We ran r2SCAN meta-GGA on ordered YAlGe0.5Si0.5 (Amm2) and found that its Y 4d partial density of states at the Fermi level per eV per Y atom is 0.38, its Al 3p partial density of states at the Fermi level per eV per Al atom is 0.093, its Ge 4s partial density of states at the Fermi level per eV per Ge atom is 0.020, its Ge 4p partial density of states at the Fermi level per eV per Ge atom is 0.23 and its Si 3p partial density of states at the Fermi level per eV per Si atom is 0.22.

We ran HSE06 + SOC on the aluminum antimonide/GaAsSb (93.75% Sb) interface, (001) orientation, at the in-plane lattice constant of InP0.5625Sb0.4375 and found that its electron barrier from AlSb into GaAs0.0625Sb0.9375 is -0.666 eV, its hole barrier from AlSb into GaAs0.0625Sb0.9375 is -0.506 eV, its calculated bandgap of AlSb is 1.541 eV and its calculated bandgap of GaAs0.0625Sb0.9375 is 0.370 eV.

When MgRh2In (Fm-3m) is calculated with DFT (PBEsol), the lowest zone-center optical phonon frequency (negative if imaginary) is 166.5 cm^-1.

When ordered Rb0.5Li0.5IO3 (Pm) is calculated with DFT (PBEsol) (remark: without LO-TO splitting), the maximum zone-center phonon frequency (no LO-TO splitting) is 785 cm^-1.

When At6 Cs2 Gd1 Na1 (Fm-3m) is calculated with r²SCAN+rVV10, the saturation magnetic polarisation J_s is 0.17 T.

We ran r2SCAN meta-GGA on Ag3 P1 Se4 (Pmn2_1) and found that its static k value is 11.3.

When N1 Sc1 Zr1 (P-6m2) is calculated with r2SCAN meta-GGA, the magnetic moment per atom is 0.00 μB per atom.

When Ca3 N6 Th2 Zr1 (C2/m) is calculated with r²SCAN shifted to the HSE06 gap, the index of refraction at 589 nm for light polarized 35° from the c-axis is 2.75, the refractive index n_b at 589 nm is 3.06 and the refractive index at 589 nm in a direction 48° from the a axis is 3.24.

When glassy Si26.5Al11.4O45.9N16.1 is calculated with r²SCAN+rVV10 (remark: a learned potential made the glass), the harmonic lattice specific heat C_V at 100 K is 0.224 J/(g K), the harmonic lattice specific heat C_V at 150 K is 0.382 J/(g K), the harmonic lattice specific heat C_V at 200 K is 0.520 J/(g K), the harmonic lattice specific heat C_V at 250 K is 0.638 J/(g K), the harmonic lattice specific heat C_V at 300 K is 0.735 J/(g K) and the harmonic lattice specific heat C_V at 400 K is 0.882 J/(g K).

When ordered In0.25Al0.75P (P3m1) is calculated with r2SCAN meta-GGA, the volume is 21.8 Å3/atom.

When a neutral C vacancy (site 4 of 4) in Ti5V3C4 (Cm) (36-atom cell, from the pure elements) is calculated with HSE06 hybrid DFT (remark: doubtful: it includes the strain energy of another functional's geometry), the formation energy is 2.87 eV.

We ran DFT (PBEsol) on the neutral H interstitial in Nb1 Ti1 Zn2 (P4/mmm) (32-atom cell) and found that its electronic density of states near the Fermi level (within about 0.4 eV) is 0.660 states/eV per atom.

We ran DFT (PBEsol) on Ba2 In1 (P-62m) and found that its elastic constant C11 is 19.06 GPa, its elastic constant C12 is 22.98 GPa, its elastic constant C13 is 12.57 GPa, its elastic constant C33 is 29.92 GPa and its elastic constant C44 is 11.90 GPa.

We ran r²SCAN + SOC on ZnGa2Te3S (P1) and found that its Seebeck coefficient at zero doping and 900 K with 1/τ(E) ∝ DOS(E) is -660 μV/K.

When ordered In0.25Ga0.75N (P3m1) is calculated with r2SCAN meta-GGA (remark: signs depend on the cell's orientation), the piezoelectric modulus d15 is -5.2 pC/N, the piezoelectric modulus d22 is 1.3 pC/N, the piezoelectric modulus d31 is -1.5 pC/N and the piezoelectric modulus d33 is 2.8 pC/N.

We ran r2SCAN meta-GGA on Ag2 Au1 La3 (Cmmm) and found that its ρλ product along the least favorable axis is 15.3 ×10⁻¹⁶ Ω m².